Simulation summary

| formula | symmetry | case | theory | remark | result |
|---|---|---|---|---|---|
| W₄IrB₄ | C2/m, no. 12 | - | r2SCAN meta-GGA | - | density 16.44 g/cm3; E_compound − E_competing phases 48 meV per atom; cohesion energy 7.40 eV per atom; density of states at the Fermi level 0.38 per eV per atom |
| Nb₆InSn | Amm2, no. 38 | - | r2SCAN meta-GGA | - | cell volume per atom 18.8 Å^3/atom |
| Mg2SnCdTe4 | C2/m | - | DFT (PBEsol) | - | ΔEf -0.54 eV per atom |
| Fe₂Co₂NiIrAl₂ | P-4m2, no. 115 | - | r2SCAN with spin–orbit coupling | - | orbital magnetic moment of nickel with spins along c 0.029 μ_B; m_orb(Ni) for M ∥ a 0.038 μ_B |
| Zr₂TiPtN | P4/mmm, no. 123 | - | r2SCAN meta-GGA | - | magnitude of the Ti quadrupole coupling constant 59.7 MHz; highest pure quadrupole resonance frequency of titanium 12.8 MHz; EFG tensor eigenvalue Vzz for N -0.97 ×10²¹ V/m²; N quadrupolar asymmetry parameter ηQ 0.00; magnitude of the N quadrupole coupling constant 0.480 MHz; highest pure quadrupole resonance frequency of nitrogen 0.360 MHz |
| double perovskite Sr₂HoRuO₆ | - | at T = 600 K | r2SCAN meta-GGA | - | lattice thermal conductivity along the a axis within a single 100 nm grain 1.6 W/m-K; intragranular κ_lat along the b axis (grain size 100 nm) 1.6 W/m-K; lattice thermal conductivity along the c axis within a single 100 nm grain 1.6 W/m-K |
| Y2NbRu2 | Immm | - | r2SCAN meta-GGA | - | mean atoms-in-molecules (AIM) basin volume for Y 16.2 Å^3; mean atoms-in-molecules (AIM) basin volume for Nb 20.8 Å^3; mean atoms-in-molecules (AIM) basin volume for Ru 26.1 Å^3 |
| AgNO₃ | Pbca, no. 61 | - | HSE06 hybrid DFT | - | calculated direct gap Eg^dir 3.78 eV; calculated band gap with SOC 3.76 eV |
| TiTa₂Se₄ | C2/m, no. 12 | - | BEEF-vdW | doubtful: it includes the strain energy of another functional's geometry | ΔEf -0.81 eV per atom |
| Ti4Ru5Ge | P4/mmm | - | SevenNet-l3i5 (machine-learned potential) | - | lowest optical phonon frequency at Γ (imaginary shown as negative) 54.31 1/cm |
| HfSe₂IBr | C2, no. 5 | - | r2SCAN+D3(BJ)-ATM | - | hole effective mass (harmonic mean over directions) 1.847 m_e; mixing energy relative to HfSe₂I₂ and HfSe₂Br₂ in the C2/m structure 9.502 meV per atom |
| Be₂Sn₂As₃P | C2, no. 5 | arsenic-site oxygen, 4c site at fractional coordinates (0.25, 0.74, 0.7), growth optimized for forming this defect | r2SCAN with HSE06 band edges | further charges may be stable | defect formation energy E^f for a mid-gap Fermi level 3.17 eV |
| Pd₄CuIn | C2/m, no. 12 | - | r2SCAN meta-GGA | - | magnitude of the In quadrupole coupling constant 76.1 MHz; highest pure quadrupole resonance frequency of indium 11.7 MHz |
| Cd2TeSe | I-42d | - | r2SCAN meta-GGA | - | powder SHG coefficient 43.0 pm/V; maximum second-order NLO coefficient d for co-polarized fundamental and SH waves 58.8 pm/V; Miller δ 0.192 pm/V |
| EuTiCr3As5 | Cm | - | r2SCAN meta-GGA | - | density 6.41 g/cm3; E_compound − E_competing phases 130 meV per atom; cohesion energy 3.77 eV per atom; density of states at the Fermi level 0.37 per eV per atom |
| ScGeTaO₆ | P4₂nm, no. 102 | - | r2SCAN meta-GGA | - | Froehlich coupling parameter of the electron polaron 2.70; polaron binding energy E_pol (electron) 239 meV; polaron effective mass m*p (electron) 2.3 m_e; hole polaron coupling constant (Froehlich alpha) 3.09; stabilisation energy of the hole polaron 276 meV; hole polaron effective mass 3.7 m_e |